DFT-r2SCAN run on Ag3InSc4 [R-3m] finished: imaginary part of the interband dielectric function at 3 eV = 7.4, imaginary part of the interband dielectric function at 5 eV = 7.4
DFT-r2SCAN run on Rh2PdGe2 [P4/mbm] finished: volume-normalised absorption cross-section of a small spherical particle in water over 400–700 nm = 19 μm²/μm³, volume-normalised absorption cross-section of a small spherical particle in water over 700–1350 nm = 6.0 μm²/μm³
DFT-r2SCAN run on B2 ErZn (remark: metallic, and in good metals electrons carry most of the heat) finished: bulk modulus divided by modulus of rigidity = 1.79, longitudinal sound velocity vL = 3.71 km/s, shear wave velocity = 2.10 km/s, Debye velocity = 2.33 km/s, Debye temperature θD = 249 K, κph,min = 0.57 W/m·K
DFT-HSE06 run on Ti2S [Pnma] finished: theoretical energy gap = 0.00 eV [expt.: Ti2S (Pnnm): band gap = 0 eV (metallic, no gap)]
r²SCAN+D3(BJ) run on As8GeSe8Sn7 [P2] finished: highest zone-center phonon frequency of the computed cell = 286.9 cm^-1, energy of mixing ΔE_mix (reference states: GeAsSe and SnAsSe, both in space group Pnna) = 3.515 meV atom⁻¹
DFT-HSE06 run on Tl2VI4Br2 [C2/m] finished: theoretical energy gap = 1.12 eV
SevenNet-0+D3(BJ) (machine-learned potential) run on Cs2K2Se4Zr [C222] (remark: without LO-TO splitting) finished: highest-frequency Γ mode without LO–TO splitting = 252 cm^-1
r²SCAN+SOC run on CaLaSn4 [F-43m] finished: formation energy = -0.42 eV per atom
DFT-r2SCAN run on Rb2OsO2F4 [C2/m] finished: SOC-corrected cohesive energy = 4.30 eV per atom
r²SCAN+rVV10 run on Ag2CdSiTe3Se [Cm] finished: elastic stiffness constant C11 = 68.4 GPa, elastic stiffness constant C12 = 30.4 GPa, elastic stiffness constant C13 = 40.1 GPa, elastic stiffness constant C22 = 72.8 GPa, elastic stiffness constant C23 = 40.8 GPa, elastic stiffness constant C33 = 56.5 GPa
DFT-r2SCAN run on FeGaRh2 [P4/mmm] finished: mass per unit volume = 10.30 g/cc, energy above the convex hull of competing phases = 24 meV atom⁻¹, energy of cohesion = 5.12 eV per atom, DOS at EF = 0.31 per eV per atom
DFT-r2SCAN run on warwickite BMgO4Sc finished: static dielectric constant ε0 = 11.1
DFT-r2SCAN run on CaCu2Se4Si [I-42m] finished: conduction-band Fröhlich electron–phonon coupling constant = 0.461, electron polaron binding energy Ep = 12 meV, m*_pol (electron) = 0.20 m₀, Fröhlich coupling constant α for holes = 0.929, polaron binding energy for holes = 25 meV, polaron mass for holes = 0.89 m₀
r²SCAN+rVV10 run on C28H18Cl6Cu2N2O16 [P-1] finished: minimum copper–oxygen bond distance d_min = 1.93 angstrom
r²SCAN+rVV10 with HSE06 band edges run on KSb [P2_1/c], Te replacing Sb, Wyckoff position 4e at (0.32, 0.6, 0.29) finished: ZPL energy for electron capture by the +1 charge state = 0.68 eV, dFC (electron capture, initial charge state +1) = 0.33 eV, average vibrational quantum for electron capture by a centre of charge +1 = 12 meV, Huang–Rhys factor S (lower bound, electron capture, q = +1) = 28.9, classical barrier for electron capture by multiphonon emission at a center of charge +1 = 0.09 eV, photoluminescence peak energy for radiative recombination of a conduction-band electron with the defect in charge state +1 = 0.34 eV
DFT-PBEsol run on MgHg2WN4 [I-42m] (remark: doubtful) finished: mean electronic dielectric constant ε∞ = 8.957, mean long-wavelength refractive index = 2.993
DFT-r2SCAN run on FeLa3S7Si [P6_3] finished: effective mass of electrons in the (001) plane = 1.2 m₀, c-axis electron effective mass = 0.68 m₀
DFT-r2SCAN run on Al2YZn [Cmcm] finished: NN Al–Al separation = 2.62 angstrom, minimum zinc–aluminum bond distance d_min = 2.67 angstrom, minimum yttrium–zinc bond distance d_min = 3.02 angstrom
HSE06 + spin-orbit coupling run on CaCuSe3Y [Cmcm] finished: 900 K conductivity-to-relaxation-time ratio (undoped) = 8.6e-05 ×10¹⁸ per Ω m s
DFT-r2SCAN run on La2MgO6Pd [P2_1/c] finished: G = 76 GPa, Young's modulus = 195 GPa
r²SCAN + spin-orbit coupling run on Ca8Sb6Sr [R-3] finished: intrinsic electrical conductivity in the a direction divided by the relaxation time at 900 K = 0.0022 ×10¹⁸ per Ω m s, σc/τ (undoped, 900 K) = 0.0053 ×10¹⁸ per Ω m s
DFT-HSE06 run on PtV2Se7 [C2/m] finished: maximum absolute site-projected moment within V spheres = 1.16 μB
r²SCAN + spin-orbit coupling run on Bi3FSr5 [I4/mcm], n-type carriers (remark: The undoped crystal's own electrons and holes change the coefficient by 10 μV/K or more up to 10¹⁸ per cm³ at 300 K, up to 10¹⁹ at 600 K and up to 10²⁰ at 900 K, and the second set's often at heavier doping and lower temperature too. Those values, of which some even have their sign reversed, hang on the gap, and on giving electrons and holes the same relaxation time. r2SCAN usually makes a gap too narrow. HSE06 gives these bands a gap of 0.01 eV) finished: Seebeck coefficient (1e+18 cm⁻³ doping, 900 K) = 14 μV K⁻¹, Seebeck coefficient (1e+19 cm⁻³ doping, 900 K) = -77 μV K⁻¹, Seebeck coefficient (1e+20 cm⁻³ doping, 900 K) = -192 μV K⁻¹, Seebeck coefficient (1e+21 cm⁻³ doping, 900 K) = -78 μV K⁻¹
DFT-r2SCAN run on Ga3PtSc4 [Pmm2] finished: volume-normalised absorption cross-section of a small spherical particle in water over 400–700 nm = 20 μm²/μm³, volume-normalised absorption cross-section of a small spherical particle in water over 700–1350 nm = 5.3 μm²/μm³